## GeSi (space group R-3m)
Boltzmann equation in r2SCAN results
relative coherence contribution to the lattice thermal conductivity at 300 K (BTE, r2SCAN): 0.12 %
lattice thermal conductivity anisotropy ratio κ_max/κ_min at 300 K (BTE, r2SCAN): 1.12
minimum over directions of the lattice thermal conductivity κl at 300 K from r2SCAN Boltzmann transport: 81.32 W/m·K
mean ratio of phonon line width to phonon frequency at 300 K (DFT-BTE, r2SCAN): 0.33 %
avg. lattice thermal conductivity (LTC) at 300 K with the r2SCAN meta-GGA: 88.1 W/m·K

## akimotoite (MgSiO3) (space group #148)
Boltzmann equation in r2SCAN results
relative coherence contribution to the lattice thermal conductivity at 300 K (BTE, r2SCAN): 1.85 %
lattice thermal conductivity anisotropy ratio κ_max/κ_min at 300 K (BTE, r2SCAN): 1.39
minimum over directions of the lattice thermal conductivity κl at 300 K from r2SCAN Boltzmann transport: 20.16 W/m·K
mean ratio of phonon line width to phonon frequency at 300 K (DFT-BTE, r2SCAN): 0.87 %
κl,avg (300 K, phonon BTE, r2SCAN): 25.47 W/m·K
direction-averaged κL (r2SCAN, 300 K, 20 nm grains): 9.2 W/m·K
expt.: MgSiO3 (enstatite, Pbca): thermal conductivity 4.47 W/(m K) (293 K)

## AlAsO3 (space group R-3)
Boltzmann equation in r2SCAN+rVV10 results
remark: relaxed again to a c axis 15% shorter than its try's
relative coherence contribution to the lattice thermal conductivity at 300 K (BTE, r2SCAN): 0.94 %

## Bi1 In1 Te1 (space group #62)
Boltzmann equation in r2SCAN+rVV10 results
relative coherence contribution to the lattice thermal conductivity at 300 K (BTE, r2SCAN): 2.00 %
lattice thermal conductivity anisotropy ratio κ_max/κ_min at 300 K (BTE, r2SCAN): 3.66
minimum over directions of the lattice thermal conductivity κl at 300 K from r2SCAN Boltzmann transport: 1.15 W/m·K
mean ratio of phonon line width to phonon frequency at 300 K (DFT-BTE, r2SCAN): 1.00 %
κl,avg (300 K, phonon BTE, r2SCAN): 2.40 W/m·K

## Cd1 Hg1 Mg2 Se4 (space group #121)
Boltzmann equation in r2SCAN+rVV10 results
relative coherence contribution to the lattice thermal conductivity at 300 K (BTE, r2SCAN): 5.84 %
lattice thermal conductivity anisotropy ratio κ_max/κ_min at 300 K (BTE, r2SCAN): 1.79
minimum over directions of the lattice thermal conductivity κl at 300 K from r2SCAN Boltzmann transport: 1.24 W/m·K
mean ratio of phonon line width to phonon frequency at 300 K (DFT-BTE, r2SCAN): 2.60 %
κl,avg (300 K, phonon BTE, r2SCAN): 1.89 W/m·K
mean phonon thermal conductivity κph at 300 K and 50 nm grain size calculated using r2SCAN with van der Waals corrections: 1.1 W/m·K

## Ga2 Ge1 S1 (space group #122)
Boltzmann equation in r2SCAN+rVV10 results
relative coherence contribution to the lattice thermal conductivity at 300 K (BTE, r2SCAN): 1.93 %
lattice thermal conductivity anisotropy ratio κ_max/κ_min at 300 K (BTE, r2SCAN): 1.01
minimum over directions of the lattice thermal conductivity κl at 300 K from r2SCAN Boltzmann transport: 10.80 W/m·K
mean ratio of phonon line width to phonon frequency at 300 K (DFT-BTE, r2SCAN): 1.47 %
average κ_lat (r2SCAN+vdW, 300 K): 10.88 W/m·K

## Hg1 Li2 Se4 Si1 (space group #121)
Boltzmann equation in r2SCAN results
relative coherence contribution to the lattice thermal conductivity at 300 K (BTE, r2SCAN): 4.69 %
lattice thermal conductivity anisotropy ratio κ_max/κ_min at 300 K (BTE, r2SCAN): 1.32
minimum over directions of the lattice thermal conductivity κl at 300 K from r2SCAN Boltzmann transport: 1.70 W/m·K
mean ratio of phonon line width to phonon frequency at 300 K (DFT-BTE, r2SCAN): 2.34 %
κl,avg (300 K, phonon BTE, r2SCAN): 2.06 W/m·K

## Cd1 S1 Se1 Zn1 (space group #160)
Boltzmann equation in r2SCAN results
relative coherence contribution to the lattice thermal conductivity at 300 K (BTE, r2SCAN): 1.92 %
lattice thermal conductivity anisotropy ratio κ_max/κ_min at 300 K (BTE, r2SCAN): 1.09
minimum over directions of the lattice thermal conductivity κl at 300 K from r2SCAN Boltzmann transport: 5.41 W/m·K
mean ratio of phonon line width to phonon frequency at 300 K (DFT-BTE, r2SCAN): 3.27 %
κl,avg (300 K, phonon BTE, r2SCAN): 5.57 W/m·K

## Ge1 In2 S1 (space group #122)
Boltzmann equation in r2SCAN+rVV10 results
relative coherence contribution to the lattice thermal conductivity at 300 K (BTE, r2SCAN): 1.48 %
lattice thermal conductivity anisotropy ratio κ_max/κ_min at 300 K (BTE, r2SCAN): 1.08
minimum over directions of the lattice thermal conductivity κl at 300 K from r2SCAN Boltzmann transport: 7.91 W/m·K
mean ratio of phonon line width to phonon frequency at 300 K (DFT-BTE, r2SCAN): 0.88 %
average κ_lat (r2SCAN+vdW, 300 K): 8.34 W/m·K

## stannite Cu2ZnGeS4 (space group #121)
Boltzmann equation in r2SCAN results
relative coherence contribution to the lattice thermal conductivity at 300 K (BTE, r2SCAN): 1.78 %
lattice thermal conductivity anisotropy ratio κ_max/κ_min at 300 K (BTE, r2SCAN): 1.15
lattice thermal conductivity along the least conductive direction at 300 K (r2SCAN): 8.40 W/m·K
mean ratio of phonon line width to phonon frequency at 300 K (DFT-BTE, r2SCAN): 2.40 %
κl,avg (300 K, phonon BTE, r2SCAN): 9.20 W/m·K

## As1 O4 Y1 (space group #14)
Boltzmann equation in r2SCAN results
relative coherence contribution to the lattice thermal conductivity at 300 K (BTE, r2SCAN): 15.00 %
lattice thermal conductivity anisotropy ratio κ_max/κ_min at 300 K (BTE, r2SCAN): 1.11
minimum over directions of the lattice thermal conductivity κl at 300 K from r2SCAN Boltzmann transport: 3.00 W/m·K
mean ratio of phonon line width to phonon frequency at 300 K (DFT-BTE, r2SCAN): 2.20 %
κl,avg (300 K, phonon BTE, r2SCAN): 3.12 W/m·K

## AlNbO3 (space group C2/m)
Boltzmann equation in r2SCAN results
relative coherence contribution to the lattice thermal conductivity at 300 K (BTE, r2SCAN): 0.49 %
lattice thermal conductivity anisotropy ratio κ_max/κ_min at 300 K (BTE, r2SCAN): 2.61
minimum over directions of the lattice thermal conductivity κl at 300 K from r2SCAN Boltzmann transport: 26.07 W/m·K
mean ratio of phonon line width to phonon frequency at 300 K (DFT-BTE, r2SCAN): 0.62 %
κl,avg (300 K, phonon BTE, r2SCAN): 43.60 W/m·K

## Al1 Cu2 In1 Te4 (space group #82)
Boltzmann equation in r2SCAN results
relative coherence contribution to the lattice thermal conductivity at 300 K (BTE, r2SCAN): 0.96 %
lattice thermal conductivity anisotropy ratio κ_max/κ_min at 300 K (BTE, r2SCAN): 1.07
minimum over directions of the lattice thermal conductivity κl at 300 K from r2SCAN Boltzmann transport: 7.12 W/m·K
mean ratio of phonon line width to phonon frequency at 300 K (DFT-BTE, r2SCAN): 1.21 %
κl,avg (300 K, phonon BTE, r2SCAN): 7.45 W/m·K
direction-averaged κL (r2SCAN, 300 K, 20 nm grains): 1.69 W/m·K

## As1 Cd2 Ge2 P3 (space group #5)
Boltzmann equation in r2SCAN results
relative coherence contribution to the lattice thermal conductivity at 300 K (BTE, r2SCAN): 0.51 %
lattice thermal conductivity anisotropy ratio κ_max/κ_min at 300 K (BTE, r2SCAN): 1.14
minimum over directions of the lattice thermal conductivity κl at 300 K from r2SCAN Boltzmann transport: 9.84 W/m·K
mean ratio of phonon line width to phonon frequency at 300 K (DFT-BTE, r2SCAN): 0.84 %
κl,avg (300 K, phonon BTE, r2SCAN): 10.49 W/m·K